Computed values

[PET-OMat-S (machine-learned potential)] Ti₂GaSn [I4̄m2]: lowest zone-center optical phonon frequency (negative if imaginary) = 121.9 cm⁻¹
[hybrid DFT (HSE06)] CoMn2TaO6 [P1]: largest atomic spin magnetic moment = 4.186 Bohr magnetons
[DFT (r2SCAN)] Sc₆PtP₂S₃ [C2/m]: wavelength of the reflectance dip = 540 nm, dip reflectance = 27 %
[DFT (r2SCAN)] MgTi₂In₂ [P4/mbm]: absolute value of eQV_zz/h at the titanium nucleus = 28.3 MHz, position of the highest-frequency peak in the titanium NQR spectrum = 5.91 MHz, principal EFG component V_zz at the In site = 3.92 ×10²¹ V/m², asymmetry parameter η of the In EFG tensor = 0.05, absolute value of eQV_zz/h at the indium nucleus = 73.2 MHz, position of the highest-frequency peak in the indium NQR spectrum = 12.2 MHz